Compound, Space group, Theory, Remark, Net magnetic moment [μB/formula unit]
Cs7Ni4F15, P21/c, r²SCAN+U, -, 0.00
HgTe, Pmmn, r²SCAN+rVV10, -, 0.00
ZrMg2Li, P4/mmm, GGA-PBE, -, 0.00
Cs3TlF6, P21/c, r2SCAN meta-GGA, -, 0.00
Zn4Mn3Cr, P4/mmm, GGA-PBEsol, not the ground state, 11.47
Mn2PrAs3O12, P3, r2SCAN meta-GGA, 4f moments left out; the magnetic order is undecided, 2.00
KCu4As2, R-3m, r2SCAN meta-GGA, -, 0.00
SnZnSiO5, P-1, r²SCAN+rVV10, -, 0.00
Ba2OTe, P4/nmm, HSEsol, -, 0.00
Al4Co5Ge, P4/mmm, DFT-LDA, other calculations of this phase find no net moment, 0.59
V2CdO4, I4_1/a, r2SCAN meta-GGA, other calculations of this phase find no net moment, 4.00
Bi2Gd2S3O3, Cm, LC-ωPBE, another spin order may be lower, 14.0
K2Mg2TeO6, P63/mcm, r²SCAN+rVV10, -, 0.00
PdPtMn2, Pmmm, N12, not the ground state, 8.44
Sc4Cs2S5, P-1, r²SCAN+rVV10, -, 0.00
Sc5N4, R-3m, r2SCAN meta-GGA, -, 0.00